Calculated properties

[r²SCAN+rVV10] amorphous Ge32S48Te20 (remark: a learned potential made the glass): lattice vibrational entropy at 300 K = 4.20 k_B per atom, zero-point energy = 36.3 meV per atom